First-principles data

## AgCuS (130) (Cmcm)
RPBE results
remark: relaxed again to a c axis 6% longer than its try's
E_ads(H) from RPBE: 0.92 eV

## AgAsSe2 (P21/c)
hybrid DFT (HSE06) results
calculated VBM–CBM gap: 0.42 eV
experiment: AgAsSe2 (rocksalt (B1), Fm-3m): band gap = 0.9 eV